We ran r²SCAN+SOC on tetragonal AlCo2Ta2Sb [I-42d, #122] (remark: The undoped crystal's own electrons and holes change the coefficient by 10 μV/K or more up to 10¹⁹ per cm³ at 900 K, and the second set's often at heavier doping and lower temperature too. Those values hang on the gap, and on giving electrons and holes the same relaxation time. HSE06 gives these bands a gap of 1.31 eV) and found that its S (undoped, τ ∝ 1/DOS, 600 K) is 77 μV/K and its S (undoped, τ ∝ 1/DOS, 900 K) is -159 μV/K.

When hexagonal Pt2YB [P6_222, #180] is calculated with r²SCAN+SOC (remark: The undoped crystal's own electrons and holes change the coefficient by 10 μV/K or more up to 10²¹ per cm³ at 300 K, up to 10²¹ at 600 K and up to 10²¹ at 900 K, and the second set's often at heavier doping and lower temperature too. Those values, of which some even have their sign reversed, hang on the overlap, and on giving electrons and holes the same relaxation time. r2SCAN can close a real gap. HSE06 gives these bands no gap), the S (undoped, τ ∝ 1/DOS, 300 K) is -51 μV/K, the S (undoped, τ ∝ 1/DOS, 600 K) is -68 μV/K and the S (undoped, τ ∝ 1/DOS, 900 K) is -67 μV/K.

When orthorhombic BiAuK2 [Cmcm, #63] is calculated with HSE06+SOC, the S (undoped, τ ∝ 1/DOS, 900 K) is -678 μV/K.

We ran r²SCAN+SOC on tetragonal Ti2Y2O5Se2 [I4/mmm, #139] (remark: The undoped crystal's own electrons and holes change the coefficient by 10 μV/K or more up to 10¹⁹ per cm³ at 600 K and up to 10²⁰ at 900 K, and the second set's often at heavier doping and lower temperature too. Those values, of which some even have their sign reversed, hang on the gap, and on giving electrons and holes the same relaxation time. r2SCAN usually makes a gap too narrow. HSE06 gives these bands a gap of 1.13 eV) and found that its S (undoped, τ ∝ 1/DOS, 300 K) is 407 μV/K and its S (undoped, τ ∝ 1/DOS, 600 K) is 133 μV/K.

When trigonal AuAsTeO6 [P-31c, #163] is calculated with r²SCAN+SOC (remark: The undoped crystal's own electrons and holes change the coefficient by 10 μV/K or more up to 10²¹ per cm³ at 300 K, up to 10²¹ at 600 K and up to 10²¹ at 900 K, and the second set's often at heavier doping and lower temperature too. Those values, of which some even have their sign reversed, hang on the overlap, and on giving electrons and holes the same relaxation time. r2SCAN can close a real gap), the S (undoped, τ ∝ 1/DOS, 300 K) is -119 μV/K, the S (undoped, τ ∝ 1/DOS, 600 K) is -69 μV/K and the S (undoped, τ ∝ 1/DOS, 900 K) is -54 μV/K.

When Sr2GeN2 [Cmce] is calculated with r²SCAN+SOC (remark: The undoped crystal's own electrons and holes change the coefficient by 10 μV/K or more up to 10²⁰ per cm³ at 300 K, up to 10²⁰ at 600 K and up to 10²⁰ at 900 K, and the second set's often at heavier doping and lower temperature too. Those values, of which some even have their sign reversed, hang on the overlap, and on giving electrons and holes the same relaxation time. r2SCAN can close a real gap. HSE06 gives these bands a gap of 0.01 eV), the S (undoped, τ ∝ 1/DOS, 600 K) is -5 μV/K and the S (undoped, τ ∝ 1/DOS, 900 K) is -13 μV/K.

When tetragonal ZnCdTe2 [P-4m2, #115] is calculated with r²SCAN+SOC, the S (undoped, τ ∝ 1/DOS, 600 K) is -969 μV/K and the S (undoped, τ ∝ 1/DOS, 900 K) is -650 μV/K.

When monoclinic BiSe2 [C2/m, #12] is calculated with r²SCAN+SOC (remark: The undoped crystal's own electrons and holes change the coefficient by 10 μV/K or more up to 10¹⁸ per cm³ at 600 K and up to 10¹⁹ at 900 K, and the second set's often at heavier doping and lower temperature too. Those values hang on the gap, and on giving electrons and holes the same relaxation time. r2SCAN usually makes a gap too narrow. HSE06 gives these bands a gap of 0.70 eV), the S (undoped, τ ∝ 1/DOS, 300 K) is -621 μV/K, the S (undoped, τ ∝ 1/DOS, 600 K) is -287 μV/K and the S (undoped, τ ∝ 1/DOS, 900 K) is -157 μV/K.

When tetragonal Ba4RbSb3O [I4/mcm, #140] is calculated with r²SCAN+SOC (remark: The undoped crystal's own electrons and holes change the coefficient by 10 μV/K or more up to 10¹⁸ per cm³ at 900 K, and the second set's often at heavier doping and lower temperature too. Those values hang on the gap, and on giving electrons and holes the same relaxation time. r2SCAN usually makes a gap too narrow. HSE06 gives these bands a gap of 1.51 eV), the S (undoped, τ ∝ 1/DOS, 600 K) is 114 μV/K and the S (undoped, τ ∝ 1/DOS, 900 K) is -174 μV/K.

When monoclinic ZrTe5 [Cm, #8] is calculated with r²SCAN+SOC (remark: The undoped crystal's own electrons and holes change the coefficient by 10 μV/K or more up to 10¹⁸ per cm³ at 300 K, up to 10¹⁹ at 600 K and up to 10²⁰ at 900 K, and the second set's often at heavier doping and lower temperature too. Those values hang on the gap, and on giving electrons and holes the same relaxation time. r2SCAN usually makes a gap too narrow. HSE06 gives these bands a gap of 0.29 eV), the S (undoped, τ ∝ 1/DOS, 900 K) is 51 μV/K.

We ran HSE06 on PrAuSn [P63mc] and found that its S (undoped, τ ∝ 1/DOS, 300 K) is 116 μV/K, its S (undoped, τ ∝ 1/DOS, 600 K) is 69 μV/K and its S (undoped, τ ∝ 1/DOS, 900 K) is 50 μV/K.

When monoclinic AgYSeS [P2_1, #4] is calculated with r²SCAN+SOC, the S (undoped, τ ∝ 1/DOS, 900 K) is -178 μV/K.

When orthorhombic LaAsS [Pnma, #62] is calculated with HSE06+SOC, the S (undoped, τ ∝ 1/DOS, 600 K) is -29 μV/K and the S (undoped, τ ∝ 1/DOS, 900 K) is -14 μV/K.

We ran r²SCAN+SOC on tetragonal BeCu2SiSe4 [I-42m, #121] (remark: The undoped crystal's own electrons and holes change the coefficient by 10 μV/K or more up to 10¹⁸ per cm³ at 900 K, and the second set's often at heavier doping and lower temperature too. Those values hang on the gap, and on giving electrons and holes the same relaxation time. r2SCAN usually makes a gap too narrow. HSE06 gives these bands a gap of 1.63 eV) and found that its S (undoped, τ ∝ 1/DOS, 600 K) is -488 μV/K and its S (undoped, τ ∝ 1/DOS, 900 K) is -386 μV/K.

We ran r²SCAN+SOC on Ge3AsP2 [C2/m] (remark: The undoped crystal's own electrons and holes change the coefficient by 10 μV/K or more up to 10¹⁹ per cm³ at 900 K, and the second set's often at heavier doping and lower temperature too. Those values hang on the gap, and on giving electrons and holes the same relaxation time. r2SCAN usually makes a gap too narrow. HSE06 gives these bands a gap of 1.07 eV) and found that its S (undoped, τ ∝ 1/DOS, 600 K) is 149 μV/K and its S (undoped, τ ∝ 1/DOS, 900 K) is 201 μV/K.

We ran r²SCAN+SOC on AgP3Se6 [C2] (remark: The undoped crystal's own electrons and holes change the coefficient by 10 μV/K or more up to 10¹⁸ per cm³ at 900 K, and the second set's often at heavier doping and lower temperature too. Those values hang on the gap, and on giving electrons and holes the same relaxation time. r2SCAN usually makes a gap too narrow. HSE06 gives these bands a gap of 1.38 eV) and found that its S (undoped, τ ∝ 1/DOS, 600 K) is 119 μV/K and its S (undoped, τ ∝ 1/DOS, 900 K) is 85 μV/K.

We ran r²SCAN+SOC on orthorhombic NbAgS3 [Cmcm, #63] (remark: The undoped crystal's own electrons and holes change the coefficient by 10 μV/K or more up to 10¹⁹ per cm³ at 300 K, up to 10²⁰ at 600 K and up to 10²⁰ at 900 K, and the second set's often at heavier doping and lower temperature too. Those values hang on the overlap, and on giving electrons and holes the same relaxation time. r2SCAN can close a real gap. HSE06 gives these bands a gap of 0.29 eV) and found that its S (undoped, τ ∝ 1/DOS, 300 K) is 24 μV/K, its S (undoped, τ ∝ 1/DOS, 600 K) is 31 μV/K and its S (undoped, τ ∝ 1/DOS, 900 K) is 33 μV/K.

We ran r²SCAN+SOC on Pb7SnTe8 [Fm-3m] (remark: The undoped crystal's own electrons and holes change the coefficient by 10 μV/K or more up to 10¹⁹ per cm³ at 300 K, up to 10¹⁹ at 600 K and up to 10²⁰ at 900 K, and the second set's often at heavier doping and lower temperature too. Those values, of which some even have their sign reversed, hang on the overlap, and on giving electrons and holes the same relaxation time. r2SCAN can close a real gap. HSE06 gives these bands no gap) and found that its S (undoped, τ ∝ 1/DOS, 600 K) is -35 μV/K and its S (undoped, τ ∝ 1/DOS, 900 K) is -41 μV/K.

We ran HSE06+SOC on tetragonal Bi2Ba5OSe [P4/mmm, #123] and found that its S (undoped, τ ∝ 1/DOS, 300 K) is 224 μV/K, its S (undoped, τ ∝ 1/DOS, 600 K) is 141 μV/K and its S (undoped, τ ∝ 1/DOS, 900 K) is 130 μV/K.

When orthorhombic In5Sr3 [Cmcm, #63] is calculated with r²SCAN+SOC (remark: The undoped crystal's own electrons and holes change the coefficient by 10 μV/K or more up to 10²¹ per cm³ at 300 K, up to 10²¹ at 600 K and up to 10²¹ at 900 K, and the second set's often at heavier doping and lower temperature too. Those values hang on the overlap, and on giving electrons and holes the same relaxation time. r2SCAN can close a real gap. HSE06 gives these bands no gap), the S (undoped, τ ∝ 1/DOS, 300 K) is 2 μV/K, the S (undoped, τ ∝ 1/DOS, 600 K) is 5 μV/K and the S (undoped, τ ∝ 1/DOS, 900 K) is 8 μV/K.

When rhombohedral SiAsTe3 [R-3, #148] is calculated with HSE06+SOC, the S (undoped, τ ∝ 1/DOS, 600 K) is -696 μV/K and the S (undoped, τ ∝ 1/DOS, 900 K) is -419 μV/K.

We ran r²SCAN+SOC on cubic In7GeIrO8 [F-43m, #216] (remark: The undoped crystal's own electrons and holes change the coefficient by 10 μV/K or more up to 10¹⁸ per cm³ at 600 K and up to 10²⁰ at 900 K, and the second set's often at heavier doping and lower temperature too. Those values, of which some even have their sign reversed, hang on the gap, and on giving electrons and holes the same relaxation time. r2SCAN usually makes a gap too narrow. HSE06 gives these bands a gap of 1.29 eV; The holes are so heavy that they may hop rather than move in bands, which the calculation assumes) and found that its S (undoped, τ ∝ 1/DOS, 600 K) is -464 μV/K and its S (undoped, τ ∝ 1/DOS, 900 K) is -280 μV/K.

When monoclinic Sn4TeSe2S [P2/m, #10] is calculated with r²SCAN+SOC (remark: The undoped crystal's own electrons and holes change the coefficient by 10 μV/K or more up to 10¹⁹ per cm³ at 300 K, up to 10²⁰ at 600 K and up to 10²⁰ at 900 K, and the second set's often at heavier doping and lower temperature too. Those values, of which some even have their sign reversed, hang on the overlap, and on giving electrons and holes the same relaxation time. r2SCAN can close a real gap. HSE06 gives these bands no gap), the S (undoped, τ ∝ 1/DOS, 300 K) is 29 μV/K, the S (undoped, τ ∝ 1/DOS, 600 K) is 14 μV/K and the S (undoped, τ ∝ 1/DOS, 900 K) is 6 μV/K.

When monoclinic GaCuOS [P2_1/c, #14] is calculated with HSE06+SOC, the S (undoped, τ ∝ 1/DOS, 900 K) is -714 μV/K.

We ran HSE06+SOC on cotunnite-type ThS2 and found that its S (undoped, τ ∝ 1/DOS, 900 K) is -560 μV/K.

We ran r²SCAN+SOC on trigonal Al2Mg2Se5 [P-3m1, #164] and found that its S (undoped, τ ∝ 1/DOS, 900 K) is -924 μV/K.

We ran HSE06+SOC on Ga3AsS3 [Cm] and found that its S (undoped, τ ∝ 1/DOS, 900 K) is -936 μV/K.

We ran HSE06+SOC on monoclinic LaSe2 [P2_1/c, #14] and found that its S (undoped, τ ∝ 1/DOS, 600 K) is -391 μV/K and its S (undoped, τ ∝ 1/DOS, 900 K) is -241 μV/K.

We ran r²SCAN+SOC on hexagonal Pd2Si [P-62m, #189] (remark: The undoped crystal's own electrons and holes change the coefficient by 10 μV/K or more up to 10²¹ per cm³ at 300 K, up to 10²¹ at 600 K and up to 10²¹ at 900 K, and the second set's often at heavier doping and lower temperature too. Those values hang on the overlap, and on giving electrons and holes the same relaxation time. HSE06 gives these bands no gap) and found that its S (undoped, τ ∝ 1/DOS, 300 K) is -1 μV/K, its S (undoped, τ ∝ 1/DOS, 600 K) is -2 μV/K and its S (undoped, τ ∝ 1/DOS, 900 K) is -6 μV/K.

We ran HSE06+SOC on hexagonal AgScGe [P-62m, #189] and found that its S (undoped, τ ∝ 1/DOS, 300 K) is -11 μV/K, its S (undoped, τ ∝ 1/DOS, 600 K) is 20 μV/K and its S (undoped, τ ∝ 1/DOS, 900 K) is 38 μV/K.

We ran HSE06+SOC on rhombohedral Ca8SrSb6 [R-3, #148] and found that its S (undoped, τ ∝ 1/DOS, 900 K) is 605 μV/K.

When Li2AuIn [F-43m] is calculated with r²SCAN+SOC (remark: The undoped crystal's own electrons and holes change the coefficient by 10 μV/K or more up to 10²⁰ per cm³ at 300 K, up to 10²¹ at 600 K and up to 10²¹ at 900 K, and the second set's often at heavier doping and lower temperature too. Those values, of which some even have their sign reversed, hang on the overlap, and on giving electrons and holes the same relaxation time. r2SCAN can close a real gap. HSE06 gives these bands no gap), the S (undoped, τ ∝ 1/DOS, 300 K) is -2 μV/K, the S (undoped, τ ∝ 1/DOS, 600 K) is -4 μV/K and the S (undoped, τ ∝ 1/DOS, 900 K) is -6 μV/K.